Compound & Space group & Method & Energy above hull [meV/atom] & Cohesive energy [eV/atom] & Density [g/cm³] & Formation energy with spin-orbit coupling [eV/atom] \\
\hline
monoclinic HfCaSiO5 & C2/c, monoclinic & r2SCAN & 7 & 6.88 & 5.35 & -3.465 \\
orthorhombic PdCuSbS3 & P212121, orthorhombic & r2SCAN & 0.0 & 3.64 & 5.35 & -0.405 \\